Calculated properties

At the r2SCAN+rVV10 level, Mo substituting for Cd in wurtzite CdSe [P63mc] (1 in 18) (remark: doubtful) shows a M_tot per cell of 0.250 μB and a maximum local spin moment of 0.196 μB.
According to optPBE-vdW, a Ta₆Mo₅Co(001) slab [Immm, #71] (13.5 Å film) has a work function of 4.82 eV.